Calculated properties

ScPt4Al (P4/mmm) was studied in r2SCAN, where its unit-cell volume equals 183.5 Å³ and its number of formula units Z equals 2.
Sc2Au4ZnGa (R-3m, no. 166) was studied in PET-OMAD-S (machine-learned potential), where its unit-cell volume (hexagonal axes, Z = 3) equals 409.9 Å³.
Within PBEsol, Zr4C2PO (R-3m, no. 166) is found to have a cell volume (hexagonal axes, Z = 3) of 330.1 Å³.
SrCuGe (P6_3/mmc, no. 194) was studied in r2SCAN, where its unit-cell volume equals 140.1 Å³ and its number of atoms in the cell equals 6.
Tl5PS4Br2 (Amm2, no. 38) was studied in r²SCAN+rVV10, where its cell volume (24 atoms) equals 721.0 Å³.
Within LDA, Al6PAs5 (C222, no. 21) is found to have a unit cell volume of 529.8 Å³ and a number of formula units Z of 2.
Within r2SCAN, Y3TiAl2O9 (P-3m1, no. 164) is found to have a cell volume V of 157.8 Å³ and a number of formula units Z of 1.
Pd2Sb (P63/mmc) was studied in r2SCAN, where its volume of the unit cell equals 104.0 Å³, its number of atoms in the cell equals 6 and its volume per atom equals 17.33 Å³.
Within LDA, ordered AlP0.5As0.5 (R3m, no. 160) is found to have a unit-cell volume (hexagonal axes) of 253.6 Å³ and a number of atoms in the cell of 12.
MoRh (Amm2, no. 38) was studied in PBEsol, where its cell volume (Z = 6) equals 173.3 Å³.
Within r²SCAN+D3(BJ), K2SO3 (P-3m1, no. 164) is found to have a unit cell volume of 208.1 Å³ and a number of formula units Z of 2.
Within AM05, wurtzite GaP (P6_3mc, no. 186) is found to have a unit-cell volume of 80.46 Å³, a number of atoms in the cell of 4 and a volume per atom of 20.11 Å³.
RuOF2 (Pca2_1, no. 29) was studied in r²SCAN+rVV10, where its conventional cell volume (Z = 4) equals 179.7 Å³.
CuCo5 (Cmmm, no. 65) was studied in HISS, where its conventional cell volume (12 atoms) equals 146.5 Å³.
Within PBEsol, Ga2Al3P4As (Imm2, no. 44) is found to have a volume of the unit cell (20 atoms) of 415.8 Å³.
Ba24Nb15VO64 (R3m, no. 160) was studied in r2SCAN, where its conventional cell volume (hexagonal axes, 312 atoms) equals 5407 Å³ and its volume per atom equals 17.33 Å³.
Y2CSe (P6_3/mmc, no. 194) was studied in r²SCAN+rVV10, where its unit cell volume equals 161.3 Å³ and its number of formula units Z equals 2.
Mn2IrN (P-6m2, no. 187) was studied in r2SCAN, where its volume of the conventional unit cell (Z = 1) equals 40.16 Å³ and its volume per atom equals 10.04 Å³.
orthorhombic LaInO3 (Pnma, no. 62) was studied in HSE06, where its unit-cell volume (20 atoms) equals 279.9 Å³.
Within PET-OMat-S+D3(BJ) (machine-learned potential), Zn4As3P5 (P1, no. 1) is found to have a unit-cell volume of 250.4 Å³ and a number of formula units Z of 1.
Sc2Al4As5Se (C2, no. 5) was studied in MACE-MPA-0 (machine-learned potential), where its cell volume V equals 467.7 Å³, its number of formula units Z equals 2 and its volume per atom equals 19.49 Å³.
Within HSE06, LuTiTaO6 (P2_1/c, no. 14) is found to have a cell volume V (36 atoms) of 414.4 Å³ and a volume per atom of 11.51 Å³.
Within SOGGA, Pb2Zn2S3Te (R3m, no. 160) is found to have a unit cell volume (hexagonal axes, 24 atoms) of 632.6 Å³.
Within r²SCAN+rVV10, Co4HfZrSi4 (Cmmm, no. 65) is found to have a volume of the unit cell of 261.8 Å³ and a number of formula units Z of 2.